{"formula": "C₈H₄F₃N", "sg": "P2₁/c", "case": "H monovacancy (VH), site 4e at 0.1 0.15 0.89", "xc": "r2SCAN+rVV10 with HSE06 band edges", "(0/+1) charge transition level above the VBM [eV]": 2.36, "(0/+1) charge transition level below the CBM [eV]": 2.41, "(-1/0) charge transition level above the VBM [eV]": 4.42, "(-1/0) charge transition level below the CBM [eV]": 0.35}
{"formula": "Ba₃LaAl₂O₈", "sg": "P2/c", "xc": "r2SCAN meta-GGA", "magnetization M [μB per atom]": 0.0}
{"formula": "La2Cu2O2TeS", "sg": "P4mm", "case": "O vacancy", "xc": "r2SCAN with HSE06 band edges", "remark": "further charges may be stable", "(+1/+2) charge transition level above the VBM [eV]": 0.66, "(+1/+2) charge transition level below the CBM [eV]": 1.64, "(0/+1) charge transition level above the VBM [eV]": 1.60, "(0/+1) charge transition level below the CBM [eV]": 0.70}
{"formula": "Ag₅Co₃F₁₂", "sg": "P-62m", "xc": "HSE06 hybrid DFT", "largest absolute integrated magnetization in any Co atomic sphere [μB]": 2.85}
{"formula": "Bi₂ZnF₈", "sg": "C2/m", "case": "conduction electrons", "xc": "HSE06+SOC", "S at carrier concentration 1e+18 cm⁻³ and T = 900 K [μV/K]": -773, "S at carrier concentration 1e+19 cm⁻³ and T = 900 K [μV/K]": -575, "S at carrier concentration 1e+20 cm⁻³ and T = 900 K [μV/K]": -377, "S at carrier concentration 1e+21 cm⁻³ and T = 900 K [μV/K]": -184}
{"formula": "Pd8InGa2", "sg": "Immm", "xc": "r2SCAN meta-GGA", "bare Drude plasma energy [eV]": 4.96, "smallest eigenvalue of the unscreened plasma frequency tensor [eV]": 4.68, "−Re(ε)/Im(ε) at a wavelength of 633 nm": 0.29, "α_s (opaque sample) [%]": 35, "visible light transmittance of a 10 nm film [%]": 22, "width of the hyperbolic region [eV]": 0.00}
{"formula": "OsAs₂ (010) grown on rhombohedral Al₂O₃ (11-23)", "xc": "r2SCAN+rVV10 with HSE06 band edges", "ΔE_v (film relative to the substrate) [eV]": 1.92, "ΔE_c (film relative to the substrate) [eV]": -5.02}
{"formula": "Co₄Cr₅O₁₉", "sg": "P-1", "xc": "r2SCAN+U+rVV10", "atomic volume [A^3/atom]": 19}
{"formula": "Na₃SbS₄", "sg": "I-43m", "xc": "r2SCAN meta-GGA", "ion-clamped dielectric constant": 4.36, "lattice contribution to the static dielectric constant": 10.3, "index of refraction": 2.09, "optical birefringence": 0.000, "reflectance in the transparent region below the gap": 0.124, "high-frequency polarizability α_∞ [Å³ per formula unit]": 23.3}
{"formula": "VCl₃", "sg": "R-3", "xc": "DFT (PBE)", "spin moment of vanadium [μB]": 1.75}
{"formula": "BaPdNiAl", "sg": "R3m", "xc": "MACE-MPA-0 (machine-learned potential)", "elastic stiffness c44 [GPa]": 15.30, "VRH Poisson's ratio": 0.282, "longitudinal wave velocity of the polycrystalline aggregate [km/s]": 3.735, "polycrystalline shear wave velocity [km/s]": 2.059, "elastic-constant Debye temperature T_D [K]": 238.8}
{"formula": "AgCuCdSiTe₄", "sg": "I-4", "case": "P incorporated on the Si sublattice (PSi)", "xc": "r2SCAN+rVV10 with HSE06 band edges", "ZPL of the conduction-band-to-defect transition (initial charge state +1) [eV]": 0.58, "lattice relaxation energy for electron capture by the +1 charge state [eV]": 0.14, "mean phonon energy of the q → q − 1 electron-capture transition with q = +1 [meV]": 17, "lower bound on the Huang–Rhys factor S for electron capture in charge state +1": 8.7, "classical electron capture barrier ΔE_b (initial charge +1) [eV]": 0.33, "emission maximum assuming radiative electron capture by a center of charge +1 [eV]": 0.44}